Computed values

crystal	symmetry	method	enthalpy of formation [eV/atom]
triclinic copper tantalum fluoride (Cu₉Ta₁₀F₆₀)	P1̄	r²SCAN+U	-3.00